DFT results

Compound	Symmetry	Case	Method	Remark	Result	experiment
NbTiSe4	P2/m, monoclinic	-	DFT-r2SCAN	-	formation energy per atom -1.1 eV per atom	-
NbAsS	Immm	-	DFT-r2SCAN	-	cell volume per atom 18 A^3/atom	-
PbZnBO3I	P3, trigonal	-	DFT-r2SCAN	-	formation energy per atom -1.8 eV per atom	-
rhombohedral perovskite AlLaO3	-	-	DFT-PBEsol	without LO-TO splitting	highest phonon wavenumber at q = 0 (without LO–TO splitting) 754 cm-1	-
Föppl-structure LiO	-	-	DFT-PBEsol	-	lowest optical phonon frequency at Γ (imaginary shown as negative) 134.4 cm-1	-
AlRbS8	I-4, tetragonal	-	DFT (LDA)	-	TDDFT absorption depth at 30.4 nm 170.9 nm; TDDFT absorption depth at 58.4 nm 17.5 nm; reflectance at a wavelength of 30.4 nm from time-dependent density functional theory 0.21 %; reflectance at a wavelength of 58.4 nm from time-dependent density functional theory 5.9 %; ratio of the absorption depth at 30.4 nm to that at 58.4 nm 9.8	-
MnLiIO6	R3, rhombohedral	-	r²SCAN+U	-	site magnetic moment (max.) 2.62 μB; μ_0M_s 0.39 T; ferromagnetic stabilization energy relative to the lowest competing magnetic order 3 meV per magnetic atom	-
Ni3S2	R32, rhombohedral	-	PET-OMAD-S (machine-learned potential)	-	elastic modulus C44 59.22 GPa; Poisson's ratio (Voigt–Reuss–Hill average) 0.317; polycrystalline longitudinal elastic wave velocity v_l 5.982 km s⁻¹; v_t (polycrystal) 3.098 km s⁻¹; Debye temperature (elastic) 441.0 K	-
Y2O3	R-3c, rhombohedral	-	DFT-PBEsol	-	static relative permittivity 16	Y2O3 (Ia-3): static permittivity = 15 (gate dielectric)
TiSc2O5	Cmcm, orthorhombic	-	DFT-r2SCAN	-	calculated density 3.62 g/cm^3; atomisation energy per atom 7.02 eV per atom	-
TlHg2CsAs2	P-3m1, trigonal	-	r²SCAN+rVV10	-	B_0 34 GPa	-
MgHgSe2	R3m	-2% biaxial strain in the (10-10) plane	DFT-PBEsol	-	E_strain 4.513 meV/atom; avg. in-plane stress (+ = tension) -1.203 GPa	-